Computed values

## La3Ag3Sb4 [I-43d, #220]
a learned potential, quasi-harmonic to first order, at constant pressure, on a structure that the potential relaxed and DFT didn't results
MLIP-predicted specific heat at constant pressure at 300 K: 248 J/(mol K)

## SrIr2O4 [Pnma, #62]
a learned potential, quasi-harmonic to first order, at constant pressure, on a structure that the potential relaxed and DFT didn't results
MLIP-predicted specific heat at constant pressure at 300 K: 133.0 J/(mol K)